First-principles data

Ni2BaF6 in Fm-3m | DFT-r2SCAN | unit cell volume: 505.8 Å³ | number of atoms in the cell: 36 | volume per atom: 14.05 Å³
Hf2Ni2GaBi in I-42d | DFT-r2SCAN | unit cell volume (Z = 4): 436.6 Å³
ordered Sn0.25Ge0.75O in R3 | DFT-r2SCAN | unit cell volume (hexagonal axes, 24 atoms): 369.1 Å³
ScSiS3 in R-3 | DFT-r2SCAN | unit cell volume (hexagonal axes, 30 atoms): 664.8 Å³